Computed values

Compound	Symmetry	Functional	Result
rhombohedral Y$_6$BiO$_{12}$	R-3	HISS	unit-cell volume (hexagonal axes, Z = 3) 781.2 Å³; volume per atom 13.71 Å³
tetragonal RhNi$_2$Mg$_3$	P4/mmm	DFT-LDA	unit-cell volume (Z = 1) 81.04 Å³
SnTi2S6	P-3m1	PBE+D3(BJ)	unit-cell volume (9 atoms) 177.5 Å³; volume per atom 19.72 Å³
3R-InSe	-	PBE+D3(BJ)	conventional cell volume (hexagonal axes, 12 atoms) 351.9 Å³; volume per atom 29.32 Å³
tetragonal CoNi$_2$CuN	P4/mmm	r2SCAN meta-GGA	unit cell volume (Z = 1) 51.25 Å³
rhombohedral Sn$_3$Si$_4$	R-3m	PET-MAD-S 1.6 (machine-learned potential)	volume of the unit cell (hexagonal axes) 1101 Å³; number of atoms in the cell 42; volume per atom 26.22 Å³
monoclinic TiAl$_7$	P2/m	DFT-LDA	cell volume V 126.0 Å³; number of atoms in the cell 8
LiO	P42/mnm	r2SCAN meta-GGA	unit cell volume (8 atoms) 76.24 Å³
hcp Zn	P6$_3$/mmc	PBE+D3(BJ)	conventional cell volume (2 atoms) 28.58 Å³
A15 Zr$_3$Sn	-	r2SCAN meta-GGA	volume of the conventional unit cell 179.1 Å³; number of formula units Z 2
demicheleite-(Br) (BiSBr)	Pnma	PET-OMAD-S+D3(BJ) (machine-learned potential)	unit cell volume 298.2 Å³; number of atoms in the cell 12
tetragonal MgSc$_2$ZrO	P4/mmm	DFT (PBEsol)	volume of the conventional unit cell (5 atoms) 87.20 Å³
body-centered cubic Ru	-	DFT (PBE)	unit cell volume (2 atoms) 28.37 Å³
2H delafossite CuGaO$_2$	-	DFT (PBEsol)	unit cell volume (Z = 2) 88.33 Å³; volume per atom 11.04 Å³
orthorhombic HfGaAl	Imma	optB86b-vdW	volume of the conventional unit cell (12 atoms) 201.1 Å³
triclinic Cu$_2$ZnGe$_5$P$_8$	P1	r2SCAN+rVV10	volume of the conventional unit cell 306.1 Å³; number of formula units Z 1